Computed values

formula & theory & result \\
\hline
I4/mmm Cs2HgO2(001) on F-43m CdS(110) & r2SCAN+rVV10 with HSE06 band edges & valence band discontinuity ΔE$_v$ (positive if higher in Cs$_2$HgO$_2$) 1.70 eV; conduction band discontinuity ΔE$_c$ (positive if higher in Cs$_2$HgO$_2$) 2.99 eV \\
rock-salt LiI (110) on an orthorhombic Si$_2$CN$_4$ (100) substrate & r2SCAN+rVV10 with HSE06 band edges & valence band discontinuity ΔE$_v$ (positive if higher in LiI) 1.18 eV; conduction band discontinuity ΔE$_c$ (positive if higher in LiI) 0.37 eV \\
tetragonal Cu$_2$WS$_4$ (001) on a cubic SrTiO$_3$ (100) substrate & r2SCAN+rVV10 with HSE06 band edges & valence band discontinuity ΔE$_v$ (positive if higher in Cu$_2$WS$_4$) 0.0372 eV; conduction band discontinuity ΔE$_c$ (positive if higher in Cu$_2$WS$_4$) -0.996 eV \\
grossite CaAl$_4$O$_7$ (100) on a zinc-blende BeTe (100) substrate & r2SCAN+rVV10 with HSE06 band edges & valence band discontinuity ΔE$_v$ (positive if higher in CaAl$_4$O$_7$) -3.31 eV; conduction band discontinuity ΔE$_c$ (positive if higher in CaAl$_4$O$_7$) 0.183 eV \\